DFT results

Calculations on LaAsO3 in P21/m with r2SCAN yield a mean vibrational wavenumber of the La sublattice of 119 cm⁻¹, a mean vibrational wavenumber of the As sublattice of 258 cm⁻¹ and a mean vibrational wavenumber of the O sublattice of 399 cm⁻¹.
With r2SCAN, we obtain for rubidium iron sulfide (RbFe2S3) in Cmcm a mean vibrational wavenumber of the Rb sublattice of 59 cm⁻¹, a mean vibrational wavenumber of the Fe sublattice of 211 cm⁻¹ and a mean vibrational wavenumber of the S sublattice of 234 cm⁻¹.